- MoW3Se6Te2 (Pmm2, #25): r2SCAN+D3(BJ) unit cell volume 261.7 Å³, number of formula units Z 1
- Ni3Pd3Fe2 (Pmmm, #47): MACE-MPA-0 (machine-learned potential) unit cell volume (Z = 1) 104.6 Å³
- Ta2VSi6 (Fmmm, #69): SevenNet-l3i5 (machine-learned potential) unit cell volume 508.7 Å³, number of formula units Z 4
- AlAg2Ca3 (Cmmm, #65): HSE06 unit cell volume (Z = 2) 312.6 Å³
- Nb2Ta2HfSi5 (R3m, #160): PBE unit cell volume (hexagonal axes) 524.6 Å³, number of formula units Z 3
- Bi2BaF8 (I222, #23): PBE unit cell volume (Z = 2) 339.5 Å³
- FeO(OH)·2H2O (P2_1, #4): r2SCAN+rVV10 unit cell volume 186.6 Å³, number of formula units Z 2
- MgPb2TeO6 (Fm-3m): r²SCAN unit cell volume 509.2 Å³, number of atoms in the cell 40
- Zn3Au5 (P4/mmm, #123): PBEsol unit cell volume 126.0 Å³, number of formula units Z 1, volume per atom 15.75 Å³
- Na5SiP3 (C2/m, #12): r²SCAN unit cell volume 815.4 Å³, number of atoms in the cell 36, volume per atom 22.65 Å³
- TaGe2 (Fddd): r2SCAN+rVV10 unit cell volume (48 atoms) 858.7 Å³
- SnInAs (P-3m1, #164): r2SCAN+rVV10 unit cell volume (6 atoms) 184.7 Å³
- CrTiC2 (P4/mmm, #123): PBEsol (remark: doubtful) unit cell volume (4 atoms) 35.89 Å³
- BiAgCa2S4 (P2/m, #10): HSE06 unit cell volume (8 atoms) 183.5 Å³, volume per atom 22.94 Å³
- CdAs2O6 (P-31m, #162): r²SCAN unit cell volume 99.90 Å³, number of formula units Z 1
- TlNaCdSnS4 (I-4): MS0 unit cell volume (16 atoms) 436.9 Å³
- TaInN2 (I-42d, #122): r²SCAN unit cell volume (16 atoms) 297.6 Å³
- ZrSeS (P3m1, #156): r2SCAN+rVV10 unit cell volume 72.69 Å³, number of atoms in the cell 3, volume per atom 24.23 Å³
- Zr2CS MAX phase (P6_3/mmc, #194): r²SCAN unit cell volume (8 atoms) 124.2 Å³, volume per atom 15.52 Å³
- ordered Sn0.5Ge0.5O2 (Cmmm, #65): PBEsol unit cell volume 129.5 Å³, number of atoms in the cell 12
- CuMg2Ca2Se5 (Imm2, #44): PET-MAD-S 1.6 (machine-learned potential) unit cell volume 444.7 Å³, number of formula units Z 2, volume per atom 22.24 Å³
- GeBi2S2Te2 (R3m, #160): optB88-vdW unit cell volume (hexagonal axes, 21 atoms) 630.8 Å³, volume per atom 30.04 Å³
- Be4ZnMgN4 (C2/m, #12): r²SCAN unit cell volume 152.4 Å³, number of formula units Z 2
- Cs3AsO4 (Imm2): HSE06 unit cell volume (Z = 2) 392.0 Å³
- Ag3Pt (Pm-3m, #221): PET-OMAD-S (machine-learned potential) unit cell volume 64.26 Å³, number of formula units Z 1
- AgCdLa4Mg6 (Fmm2, #42): BEEF-vdW unit cell volume 1344 Å³, number of formula units Z 4
- Sn2RhNi (Pmc2_1, #26): r²SCAN unit cell volume 141.7 Å³, number of formula units Z 2
- ordered Mg0.5Zn1.5Ni (P6/mmm, #191): PBEsol unit cell volume (6 atoms) 83.80 Å³
- ordered In0.25Al3.75CO4 (Pm, #6): r²SCAN unit cell volume 461.2 Å³, number of atoms in the cell 36
- PbCa2Cl6 (P-31m, #162): HSE06+D3 unit cell volume (Z = 1) 268.9 Å³, volume per atom 29.88 Å³
- NaPtIrO6 (P-31c): r²SCAN unit cell volume (18 atoms) 233.3 Å³
- W2NbTiN4 (Pmm2, #25): PBEsol unit cell volume (8 atoms) 80.35 Å³